Computed values

Au₂PdCs₃Br₉ [P-3m1] was studied in r2SCAN+rVV10, where its Pd 4d PDOS at EF (states/eV/Pd atom) equals 0.53, its Au 5d PDOS at EF (states/eV/Au atom) equals 0.35 and its Br 4p PDOS at EF (states/eV/Br atom) equals 0.20.
ZnPtNb [P6₃/mmc] was studied in r²SCAN, where its Nb 4d PDOS at EF (states/eV/Nb atom) equals 0.84, its Pt 5d PDOS at EF (states/eV/Pt atom) equals 0.16 and its Zn 3d PDOS at EF (states/eV/Zn atom) equals 0.013.